TaCo₄Cu (space group F4̄3m), +4.5% biaxial strain in (001), no Poisson relaxation; PBEsol+DMFT; largest screened d-shell local moment in the paramagnetic phase: 0.468 Bohr magnetons; maximum instantaneous local moment of a d shell: 1.514 Bohr magnetons; m*/m_band: 1.774
amorphous (Ta₂O₅)₀.₇₂₄(HfO₂)₀.₂₇₆; r²SCAN+rVV10 (remark: a learned potential made the glass); optical relative permittivity ε_opt: 4.41; static dielectric constant: 20.6
HfGe/6H-SiC (0001̄) contact; r²SCAN with HSE06 band edges (remark: this method failed its lab check); electron barrier height: 1.04 eV; hole barrier height: 1.86 eV
brannerite-type cadmium metavanadate; r2SCAN meta-GGA; mean LO phonon frequency ω_LO: 69 meV
KZn₄(BO₃)₃ (space group P2/c); HSE06+D3; theoretical direct gap E_g^dir: 4.80 eV
(011̄2)-oriented Ta₆Ni₇ surface (space group R3̄m); r²SCAN+rVV10; electron work function: 4.44 eV
Sr₂FeO₃S (space group P4/nmm); r2SCAN meta-GGA; theoretical VBM–CBM gap: 0.00 eV
BeCuGaSe3 (space group Cc), +1% biaxial strain in the (001) plane, other dimensions held; DFT (PBEsol); direction-averaged hole mass m_h (harmonic mean): 0.309 m_0; energy relative to the unstrained structure: 2.084 meV per atom; direction-averaged in-plane stress σ_ip (positive for tension): 1.706 GPa
BaSr₄Ca₄ (space group I4/mmm); SevenNet-l3i5 (machine-learned potential) (remark: without LO-TO splitting); highest Γ-point phonon frequency: 124 1/cm
(110)-oriented Zr₅TiZn₄ surface (space group P4/mmm), 9.2 Å thick film; r²SCAN+rVV10; electron work function: 4.12 eV
C₃₄H₂₈O₂ (space group P1̄); r²SCAN with spin–orbit coupling; spin splitting of the valence band: 0.00 meV; valence-band spin-splitting strength α_v: 0.00 eV Å; CB spin splitting: 0.00 meV; conduction band spin splitting parameter α_c: 0.00 eV Å
Ca₂CdP₂ (space group Cmc2₁); r2SCAN meta-GGA; electron DOS effective mass: 0.76 m_0; 300 K effective density of conduction-band states N_C: 1.7e+19 cm⁻³; energy of the next conduction band above the lowest one: 0.00 eV; hole effective mass m_p*: 0.51 m_0; effective hole mass for density of states calculations: 0.63 m_0; N_V (300 K): 1.3e+19 cm⁻³